Simulation summary

crystal & space group & method & remark & result & experiment \\
\hline
AgAuF2 & R-3m & r²SCAN & - & density 9.27 g/cm³ & - \\
Co10OsB3 & Fm-3m & r²SCAN & - & density 9.71 g/cm³; cohesive energy 5.32 eV/atom; states at Fermi level 0.57 per eV per atom & - \\
amorphous W56B26Mg18 & - & r²SCAN & a learned potential made the glass & density 12.651 g/cm³; mean coordination 11.673; mean bond length 2.716 Å; formation energy 0.222 eV/atom & - \\
glassy S35Si33Ge32 & - & r²SCAN+rVV10 & a learned potential made the glass & density 3.105 g/cm³; Young's modulus 53.143 GPa; mean coordination 3.277; mean bond length 2.321 Å; formation energy -0.162 eV/atom & - \\
glassy Ta2O5-Bi2O3 (47 mol% Bi2O3, balance Ta2O5) & - & r²SCAN+rVV10 & a learned potential made the glass & density 8.28 g/cm³ & - \\
glassy In2O3-SnO2-GeO2 (27.3 mol% GeO2 and 24.2 mol% In2O3, balance SnO2) & - & r²SCAN+rVV10 & a learned potential made the glass & density 6.24 g/cm³ & - \\
FeNi3Al4 & Im-3m & r²SCAN & - & density 5.97 g/cm³; energy above competing phases 0 meV/atom; cohesive energy 4.71 eV/atom; states at Fermi level 0.30 per eV per atom & - \\
Ho2Tm2Co3 & R-3m & r²SCAN & - & density 9.86 g/cm³; energy above competing phases 76 meV/atom; states at Fermi level 0.31 per eV per atom & - \\
Ni6IrZn3Ga2 & Pmmm & r²SCAN & - & density 10.28 g/cm³; energy above competing phases 27 meV/atom; cohesive energy 4.04 eV/atom; states at Fermi level 0.44 per eV per atom & - \\
VCr4 & I4/m & r²SCAN & - & density 6.65 g/cm³; energy above competing phases 22 meV/atom; cohesive energy 3.70 eV/atom; states at Fermi level 0.50 per eV per atom & - \\
InSe & Pnnm & PBEsol & - & density 6.306 g/cm³; mean distance to the nearest neighbour 2.646 Å; lattice constant a 4.461 Å; lattice constant b 11.08 Å; lattice constant c 4.129 Å; mean distance from the Se site to its 3 nearest neighbours 2.692 Å & InSe (phase not stated): density 5.55 g/cm³ \\
glassy La2O3-doped SiO2 (10.5 mol% La2O3) & - & r²SCAN+rVV10 & a learned potential made the glass & density 3.137 g/cm³; Young's modulus 65.886 GPa; mean coordination of the cations 4.515; mean bond length 1.874 Å; formation energy -3.113 eV/atom & - \\